Calculated properties

We ran SOGGA on CuMgSiO<sub>4</sub> (space group Imma, #74) (remark: another spin order may be lower) and found that its total spin moment is 1.00 μB/formula unit.

We ran r2SCAN+rVV10 on SnF<sub>3</sub> (space group R-3c, #167) and found that its total magnetic moment per formula unit is 0.00 μB.

When FeCuCl<sub>4</sub> (space group Cmmm, #65) is calculated with GGA-PBE (remark: another spin order may be lower), the magnetic moment is 4.34 μB/formula unit.

We ran r2SCANh on Sn<sub>12</sub>CdBa<sub>7</sub>O<sub>32</sub> (space group Cm, #8) and found that its magnetic moment is 0.00 μB/formula unit.

When CoCeCsSe<sub>3</sub> (space group Cmcm, #63) is calculated with r2SCAN+rVV10, the net moment is 0.00 μB/formula unit.

We ran r2SCANh on GaCuGeS<sub>4</sub> (space group P2, #3) and found that its magnetic moment is 0.00 μB per formula unit.

When Cr<sub>8</sub>SrBa<sub>7</sub>F<sub>40</sub> (space group P1, #1) is calculated with r2SCAN+U (remark: the magnetic order is undecided), the M<sub>tot</sub> is 0.00 μB per formula unit.

When MnB<sub>4</sub> (manganese tetraboride) (space group P2<sub>1</sub>/c, #14) is calculated with BLYP, the magnetic moment is 0.00 μB/formula unit.

We ran GGA-PBEsol on SnCr<sub>3</sub>P (space group P-42<sub>1</sub>m, #113) (remark: doubtful; another spin order may be lower) and found that its magnetic moment is 0.85 μB per formula unit.

We ran r2SCAN+rVV10 on Tl<sub>4</sub>SiS<sub>4</sub> (space group P2<sub>1</sub>/c, #14) and found that its total magnetic moment is 0.00 μB per formula unit.

We ran r2SCAN+rVV10 on BiCsTe<sub>2</sub> (space group C2/c, #15) and found that its total spin moment is 0.00 μB per formula unit.

When NiPtCoFe (space group Pmmm, #47) is calculated with vdW-DF-C09, the magnetic moment per formula unit is 5.42 μB.

When TiFe<sub>2</sub>BaO<sub>6</sub> (space group R3, #146) is calculated with HSEsol, the magnetic moment is 0.00 μB per formula unit.

When Rb2TiO3 (space group Cmce) is calculated with HSE, the total spin moment is 0.00 μB/formula unit.

We ran r2SCAN+rVV10 on BiSbTe<sub>2</sub>Se<sub>2</sub> (space group Cm, #8) and found that its magnetic moment is 0.00 μB/formula unit.

We ran r2SCAN+U on FePtPaO6 (space group P-31c) and found that its magnetic moment is 0.00 μB per formula unit.

When CaGe<sub>2</sub>P<sub>2</sub> (space group R-3m, #166) is calculated with r²SCAN, the net magnetic moment is 0.00 μB/formula unit.

When Sr3CaS4 (space group R-3m) is calculated with r2SCAN+rVV10, the total magnetic moment per formula unit is 0.00 μB.

We ran r²SCAN on Sn<sub>3</sub>CdCa<sub>5</sub> (space group P6<sub>3</sub>/mcm, #193) and found that its total magnetic moment per formula unit is 0.00 μB.

We ran WC on Mn<sub>2</sub>CaNAs (space group Cmcm, #63) and found that its magnetic moment is 0.00 μB per formula unit.

We ran r2SCAN+rVV10 on BiLiCs<sub>2</sub>Br<sub>6</sub> (space group P-3m1, #164) and found that its magnetic moment is 0.00 μB per formula unit.

We ran GGA-PBE on BiMgNa (space group Pnma, #62) and found that its total magnetic moment is 0.00 μB/formula unit.

When LiInS2 (space group Pna21) is calculated with r²SCAN, the net magnetic moment is 0.00 μB per formula unit.

When RuPbSrBaO<sub>6</sub> (space group F-43m, #216) is calculated with HSE12s (remark: not the ground state), the total spin moment per formula unit is 3.25 μB.